Calculated properties

Q: What does r²SCAN+rVV10 give for the P6₃/mmc Ti₂AlN(0001)/Fm-3m ThO₂(111) interface?
A: The d_min (film–substrate) is 2.13 angstrom and the potential step due to the interface dipole is 2.88 eV.

Task: estimate the HSE06+BSE result for Ca4TeSF4 (space group Cmmm).
Answer: median photon energy hν for optical transitions 5.617 eV

Task: estimate the r²SCANh result for monoclinic CuZn₇Ge₈O₂₃F (space group Pm) (spin polarisation off).
Answer: density 6.69 g/cc

Q: What does r2SCAN give for orthorhombic Ag₃GaAl₄ (space group Pmn2₁)?
A: The average Bader charge of Ag is -0.96 e, the average Bader charge of Ga is -0.24 e and the average Bader charge of Al is 0.78 e.

Q: What does Boltzmann transport with scattering in proportion to the density of states (r²SCAN's bands fitted to HSE06's, with spin-orbit coupling) give for tetragonal CuZn₂InSe₄ (space group I-42m) (temperature: 600, bands: hse06, doping: 21)?
A: The thermoelectric power for 10²¹ holes/cm³ at 600 K assuming a relaxation time inversely proportional to the density of states is 48 uV/K.

Q: What does SG4 give for a Ca_Mg center in orthorhombic SrMg₂Rh (space group Cmcm) (1 of 16 replaced)?
A: The near-Fermi-level density of states (DOS, window half-width ≈ 0.4 eV) is 0.523 states/eV per atom.

Q: What does r2SCAN give for monoclinic NH₄LuP₂O₇ (space group P2₁/c)?
A: The Bader volume averaged over N sites is 16.1 Å³, the Bader volume averaged over H sites is 2.7 Å³, the Bader volume averaged over Lu sites is 12.0 Å³, the Bader volume averaged over P sites is 2.8 Å³ and the Bader volume averaged over O sites is 17.2 Å³.

Q: What does r2SCAN give for Ag5PS4Br2 (space group Amm2)?
A: The n(Ag 4d) per atom summed over filled states is 9.9, the band center ε_4d − E_VBM of occupied Ag states is -2.85 eV, the n(P 3p) per atom summed over filled states is 2.8, the n(S 3p) per atom summed over filled states is 4.7, the band center ε_3p − E_VBM of occupied S states is -3.16 eV and the n(Br 4p) per atom summed over filled states is 5.6.

Q: What does PBEsol give for YMoN3 (space group Ama2) (+0.75% biaxial strain in the (010) plane)?
A: The calculated VBM–CBM gap is 0.95 eV.

Task: estimate the r²SCAN+rVV10 result for monoclinic Al₃Se₂S₂ (space group C2/m) (remark: with most of the surface rearranged).
Answer: elongation of the equilibrium morphology 1.28, flatness of the equilibrium crystal shape 1.19, fractional area of the dominant set of symmetry-equivalent faces on the Wulff polyhedron 38 %, Wulff-shape surface energy Σγ_hkl A_hkl/ΣA_hkl 0.289 J/m², nanoparticle formation energy (size 5 nm) -0.874 eV atom⁻¹ and Wulff shape sphericity Ψ 0.88

Q: What does r2SCAN give for a neutral Se_Cd center in orthorhombic Pb₂CdSe₂Te (space group Immm) (30-atom cell, chemical potentials of the pure elements)?
A: The ΔEf is 2.21 eV.

Task: estimate the HSE03 result for NbPt2Ge3 (space group Pm).
Answer: near-Fermi-level density of states (DOS, window half-width ≈ 0.2 eV) 0.317 states/eV per atom